- Co<sub>2</sub>Ni<sub>2</sub>InSnSb<sub>2</sub> in #25: PBEsol+DMFT electronic specific heat coefficient C<sub>el</sub>/T 16.080 mJ/(mol K²)
- Mo<sub>2</sub>WIn<sub>3</sub>O<sub>12</sub> in #12, on the lattice of Mo2WAl3O12: PBEsol+DMFT electronic specific heat coefficient C<sub>el</sub>/T 23.65 mJ/(mol K²)
- PdCo<sub>2</sub>Pt<sub>5</sub>Ni<sub>2</sub> in #10: PBEsol+DMFT electronic specific heat coefficient C<sub>el</sub>/T 114.0 mJ/(mol K²)
- Zn<sub>2</sub>Ni<sub>12</sub>CuAg in #65, -2.25% biaxial strain in the (001) plane: PBEsol+DMFT electronic specific heat coefficient C<sub>el</sub>/T 157.26 mJ/(mol K²)
- Ni4BiSn2Sb in I4/mmm: PBEsol+DMFT electronic specific heat coefficient C<sub>el</sub>/T 13.352 mJ/(mol K²)
- Pt3Pd2 in P-3m1: PBEsol+DMFT electronic specific heat coefficient C<sub>el</sub>/T 22.225 mJ/(mol K²)
- MoAlO<sub>2</sub> in #166: PBEsol+DMFT electronic specific heat coefficient C<sub>el</sub>/T 3.240 mJ/(mol K²)
- NbPd<sub>4</sub> in #87: PBEsol+DMFT electronic specific heat coefficient C<sub>el</sub>/T 7.605 mJ/(mol K²)
- NiAs-type NbS in P63/mmc: PBEsol+DMFT electronic specific heat coefficient C<sub>el</sub>/T 3.528 mJ/(mol K²)
- MoRh in R-3m: PBEsol+DMFT electronic specific heat coefficient C<sub>el</sub>/T 4.788 mJ/(mol K²)
- Ca<sub>2</sub>Ni<sub>4</sub>AgSb<sub>3</sub> in #115: PBEsol+DMFT electronic specific heat coefficient C<sub>el</sub>/T 18.41 mJ/(mol K²)
- Ru2Ag in R32: PBEsol+DMFT electronic specific heat coefficient C<sub>el</sub>/T 14.826 mJ/(mol K²)
- ScNb2Si in P4/mmm: PBEsol+DMFT electronic specific heat coefficient C<sub>el</sub>/T 8.500 mJ/(mol K²)
- YSc<sub>2</sub>Ni<sub>3</sub> in #123, (110) slab, 4.5 Å film: PBEsol+DMFT electronic specific heat coefficient C<sub>el</sub>/T 11.532 mJ/(mol K²)
- FeCuGa<sub>2</sub> in #123, +2.4% uniaxial strain along [001], other dimensions held: PBEsol+DMFT electronic specific heat coefficient C<sub>el</sub>/T 32.328 mJ/(mol K²)
- DyNiIn<sub>2</sub> in #63, (001) slab, 3.7 Å film: PBEsol+DMFT electronic specific heat coefficient C<sub>el</sub>/T 11.392 mJ/(mol K²)